First-principles data

Formula & Symmetry & Functional & Formation energy from the elements [eV atom⁻¹] \\
\hline
FrOsF6 & R-3m & DFT (r2SCAN) & -2.41 \\